DFT results

crystal	space group	case	method	surface energy [J/m²]
Hf1 O3 Zn1	R-3c	(01-12) surface	r2SCAN	1.33
Mg4P6ON12	I-43m	(110) surface, ending in half a plane of P over 2 N	r2SCAN	2.90